Task: estimate the MACE-MPA-0 (machine-learned potential) result for Zr3ZnIn2 (space group P4/mmm).
Answer: formation energy -0.3 eV per atom

Q: What does r2SCAN give for hexagonal La3Mg3IrIn2 (space group P-62m)?
A: The elastic constant (C11) is 79.7 GPa, the elastic constant (C12) is 35.9 GPa, the elastic constant (C13) is 35.4 GPa, the elastic constant (C33) is 79.5 GPa and the elastic constant (C44) is 31.0 GPa.

Q: What does r2SCAN give for orthorhombic LaAg2Zn (space group Cmcm)?
A: The interband ε2 (3 eV) is 5.2 and the interband ε2 (5 eV) is 6.5.

Task: estimate the r2SCAN with HSE06 band edges result for Al on Si's site in La2SiO4Se (space group Pbcm) (in the growth that favours it most).
Answer: formation energy with Fermi level in mid gap -1.05 eV

Task: estimate the r2SCAN result for monoclinic K3NaAu2As2 (space group Pm).
Answer: electron effective mass 0.28 electron masses

Task: estimate the PBEsol result for orthorhombic TiAg (space group Pmma) ((010) in-plane biaxial strain of -2.4%).
Answer: lowest optical phonon at the zone centre (negative if imaginary) 96.87 cm⁻¹

Q: What does r2SCAN+rVV10 give for the neutral He interstitial in monoclinic K2CrOF5 (space group C2/c) (simulation box of 36 atoms)?
A: The net spin moment of the cell is 4 μB and the largest spin moment on one atom is 0.940 μB.

Q: What does PBEsol give for trigonal BaLa2Se3 (space group P-3m1)?
A: The lowest optical phonon at the zone centre (negative if imaginary) is 75.79 cm⁻¹, the resistivity from phonons at 300 K (in the basal plane) is 28.41 μΩ cm, the resistivity from phonons at 300 K (along c) is 40.06 μΩ cm, the electron-phonon coupling constant λ is 0.275 and the electrons' mean free path at 300 K is 8.420 nm.

Q: What does r2SCAN with spin–orbit coupling give for electron transport in monoclinic NbBr4 (space group C2/m) (remark: The undoped crystal's own electrons and holes change the coefficient by 10 μV/K or more up to 10¹⁸ per cm³ at 900 K, and the second set's often at heavier doping and lower temperature too. Those values hang on the gap, and on giving electrons and holes the same relaxation time. r2SCAN usually makes a gap too narrow. HSE06 gives these bands a gap of 1.75 eV)?
A: The highest power factor over relaxation time (300 K) is 6.0 ×10¹⁰ W/(m K² s), the highest power factor over relaxation time (600 K) is 11 ×10¹⁰ W/(m K² s) and the highest power factor over relaxation time (900 K) is 12 ×10¹⁰ W/(m K² s).

Q: What does r2SCAN give for orthorhombic Ba2TaN3 (space group Cmce)?
A: The electrons per atom (filled shells, Ba 5p) is 6.0, the band centre from the valence band top (filled shells, Ba 5p) is -12.01 eV, the electrons per atom (filled shells, Ta 5d) is 3.1, the band centre from the valence band top (filled shells, Ta 5d) is -2.60 eV, the electrons per atom (filled shells, N 2p) is 4.4 and the band centre from the valence band top (filled shells, N 2p) is -1.53 eV.

Q: What does MACE-MPA-0 (machine-learned potential) give for tetragonal UPAs (space group P4/nmm)?
A: The volume is 20 Å³ per atom.

Q: What does r2SCAN give for Cu2ZnSiTe4 (space group I-4) (elements: metals)?
A: The energy of the cheapest swap of two unlike atoms is 0.19 eV.

Task: estimate the r2SCAN+rVV10 with HSE06 band edges result for cubic LiBr (100)/hexagonal CuScO2 (11-20).
Answer: valence offset (film less substrate) -1.25 eV and conduction offset (film less substrate) 1.23 eV

Task: estimate the r2SCAN shifted to the HSE06 gap result for tetragonal Sr3AlO4F (space group I4/mcm).
Answer: refractive index at 589 nm (across c) 1.78 and refractive index at 589 nm (along c) 1.77

Q: What does HSE06 give for trigonal CsMoSO6 (space group P312)?
A: The magnetic moment is 0.1 μB per atom.

Task: estimate the r2SCAN result for ReB2-type MnB2 (space group P6_3/mmc) (remark: The state that began with all its spins parallel has lost its moments, and lies 11 meV per spin above this order in r2SCAN, which is far less than parallel spins do in the model. So its spins don't follow the model, and none of these values can be relied on).
Answer: Curie Weiss temperature -239 K
Measurements on MnB2 (P6/mmm) find a Curie-Weiss temperature of 148 K.